First-principles data

Tb2O2Se (P-3m1) by r2SCAN+rVV10, harmonic, at constant volume → r2SCAN harmonic phonon heat capacity at 298 K 107.5 J/(mol K)
rock-salt scandium monosulphide (ScS), at: L by r2SCAN, harmonic, at constant volume → r2SCAN harmonic phonon heat capacity at 298 K 44.8 J/(mol K)
W4Li2O8I3Br7 (P-1, No. 2) by r2SCAN+rVV10, harmonic, at constant volume → r2SCAN harmonic phonon heat capacity at 298 K 514 J/(mol K)
ScYSe3 (Pnma, No. 62) by r2SCAN, harmonic, at constant volume → r2SCAN harmonic phonon heat capacity at 298 K 118.5 J/(mol K)
Al3Ca3SrSi5 (P3m1, No. 156) by r2SCAN, harmonic, at constant volume → r2SCAN harmonic phonon heat capacity at 298 K 269 J/(mol K)
Be2PoTe (I-42d, No. 122) by r2SCAN+rVV10, harmonic, at constant volume → r2SCAN harmonic phonon heat capacity at 298 K 83.6 J/(mol K)
RhLaSe3 (Pnma, No. 62) by r2SCAN, harmonic, at constant volume → r2SCAN harmonic phonon heat capacity at 298 K 119.0 J/(mol K)
Pd4Ti3 (I4/mmm, No. 139) by r2SCAN, harmonic, at constant volume → r2SCAN harmonic phonon heat capacity at 298 K 165.2 J/(mol K)
Ti3CuS6 (R-3, No. 148), element: Cu by r2SCAN, harmonic, at constant volume → r2SCAN harmonic phonon heat capacity at 298 K 223 J/(mol K)
InRuLa3 (P63/mmc, No. 194) by r2SCAN, harmonic, at constant volume → r2SCAN harmonic phonon heat capacity at 298 K 123.0 J/(mol K)
InBa2SbO6 (Fm-3m, No. 225) by r2SCAN, harmonic, at constant volume → r2SCAN harmonic phonon heat capacity at 298 K 206 J/(mol K)
Ag4CuI5 (C2/m) by r2SCAN+rVV10, harmonic, at constant volume → r2SCAN harmonic phonon heat capacity at 298 K 246 J/(mol K)
GaGeSe (R-3m, No. 166) by r2SCAN+rVV10, harmonic, at constant volume → r2SCAN harmonic phonon heat capacity at 298 K 69.9 J/(mol K)
CsCl-type barium monoselenide (BaSe) by r2SCAN+rVV10, harmonic, at constant volume → r2SCAN harmonic phonon heat capacity at 298 K 49.0 J/(mol K)
Ti3Zn2O8 (P-4, No. 81) by r2SCAN, harmonic, at constant volume → r2SCAN harmonic phonon heat capacity at 298 K 239 J/(mol K)
Ir2LaGe2 (P4/nmm, No. 129) by r2SCAN, harmonic, at constant volume → r2SCAN harmonic phonon heat capacity at 298 K 119.0 J/(mol K)
Mg5SeS4 (R3m, No. 160) by r2SCAN, harmonic, at constant volume → r2SCAN harmonic phonon heat capacity at 298 K 220 J/(mol K)
Pt3Te8 (R-3, No. 148) by r2SCAN+rVV10, harmonic, at constant volume → r2SCAN harmonic phonon heat capacity at 298 K 268 J/(mol K)
Zn6Ba5Li5K6RbGeF36 (Cm, No. 8) by r2SCAN, harmonic, at constant volume → r2SCAN harmonic phonon heat capacity at 298 K 1344 J/(mol K)
MgO2 (Pa-3) by r2SCAN, harmonic, at constant volume → r2SCAN harmonic phonon heat capacity at 298 K 53.1 J/(mol K)
ScCrC2 (P63/mmc) by r2SCAN, harmonic, at constant volume → r2SCAN harmonic phonon heat capacity at 298 K 70.8 J/(mol K)
V2BC (Cmcm, No. 63) by r2SCAN, harmonic, at constant volume → r2SCAN harmonic phonon heat capacity at 298 K 67.6 J/(mol K)
ZnTeO4 (P21/c), element: Te by r2SCAN+rVV10, harmonic, at constant volume → r2SCAN harmonic phonon heat capacity at 298 K 111.0 J/(mol K)
HfAs (Fm-3m) by r2SCAN, harmonic, at constant volume → r2SCAN harmonic phonon heat capacity at 298 K 47.6 J/(mol K)
beryllium difluoride (BeF2) (I41/a, No. 88) by r2SCAN, harmonic, at constant volume → r2SCAN harmonic phonon heat capacity at 298 K 49.5 J/(mol K) [experiment: BeF2 (phase not stated): heat capacity 51.8 J/(mol K) (298 K)]
Mo2NbTiYO12 (Cm, No. 8) by r2SCAN+rVV10, harmonic, at constant volume → r2SCAN harmonic phonon heat capacity at 298 K 311 J/(mol K)
Cs2Te2 (Pbam) by r2SCAN, harmonic, at constant volume → r2SCAN harmonic phonon heat capacity at 298 K 98.8 J/(mol K)
AlPt5Sc2 (Pbam, No. 55) by r2SCAN, harmonic, at constant volume → r2SCAN harmonic phonon heat capacity at 298 K 188.0 J/(mol K)
InNbRu2 (Fm-3m, No. 225) by r2SCAN+rVV10, harmonic, at constant volume → r2SCAN harmonic phonon heat capacity at 298 K 93.6 J/(mol K)
MoAlSi (P3212) by r2SCAN, harmonic, at constant volume → r2SCAN harmonic phonon heat capacity at 298 K 64.2 J/(mol K)
IrReTi2 (Fm-3m, No. 225) by r2SCAN, harmonic, at constant volume → r2SCAN harmonic phonon heat capacity at 298 K 90.8 J/(mol K)
Ga3Ni2 (P-3m1, No. 164), element: Ni by r2SCAN, harmonic, at constant volume → r2SCAN harmonic phonon heat capacity at 298 K 116.5 J/(mol K)